DFT results

r2SCAN+rVV10 predicts that C16H22N8O (C2) has an average Bader volume per C atom of 9.6 Å^3, an average Bader volume per H atom of 5.8 Å^3, an average Bader volume per O atom of 20.1 Å^3 and an average Bader volume per N atom of 14.1 Å^3.